| Crystal | Symmetry | System | Theory | Result |
|---|---|---|---|---|
| Y₃Si₂O₈Cl(010) surface | Pnma | outermost layer a half layer of YCl, subsurface O, from the bulk band edges | HSE | surface IP 7.10 eV |
| CdI2-type VCl₂ | P-3m1 | - | r²SCAN+U+rVV10 | magnetic moment per atom 0.00 μ_B/atom |